r2SCAN+rVV10 gives monoclinic CuNb4Se8 in #12 a layer strain when freed of 0.0 %, a layer spacing in the crystal of 12.68 Å and a shortest contact between layers of 3.57 Å.
r2SCAN+rVV10 predicts that Bi2InSe4 in R-3m has a layer strain when freed of -0.5 %, a layer spacing in the crystal of 12.97 Å and a shortest contact between layers of 3.60 Å.
r2SCAN+rVV10 predicts that rhombohedral SnSbSe3 in #160 has a layer strain when freed of -0.6 %, a layer spacing in the crystal of 9.58 Å and a shortest contact between layers of 3.58 Å.
r2SCAN+rVV10 gives tetragonal Ta10SeS3 in #99 a layer strain when freed of 0.0 %, a layer spacing in the crystal of 22.23 Å and a shortest contact between layers of 3.46 Å.